DFT-PBEsol gives Ti4N5 (space group I4/m) a lowest principal resistivity ρ_min at 300 K (phonon scattering only) of 37.64 micro-ohm cm, a ratio of the resistivity along the least conductive direction to that along the most conductive of 1.21, a phonon contribution to the electrical resistivity at 77 K (Ziman formula) of 3.55 micro-ohm cm, a temperature coefficient of the phonon-limited resistivity at 300 K of 0.452 % per K, an electron momentum relaxation time at 300 K (Drude model) of 8.3 fs and a ħω_p (PBEsol) of 3.71 eV.
DFT-r2SCAN gives Sc4NaB4O2N (space group P-3m1) (spin-orbit: if heavy) a lowest principal resistivity ρ_min at 300 K (phonon scattering only) of 45.00 micro-ohm cm, a ratio of the resistivity along the least conductive direction to that along the most conductive of 16.85, a phonon-limited resistivity at 77 K from the Ziman formula (r2SCAN, including any spin-orbit correction) of 2.53 micro-ohm cm, a phonon-limited TCR at 300 K (r2SCAN, including any SOC correction) of 0.501 % per K, a r2SCAN Drude scattering time τ of electrons at 300 K, including any SOC correction of 13.6 fs and a bare plasma frequency from the r2SCAN functional, after any correction for spin-orbit effects of 2.34 eV.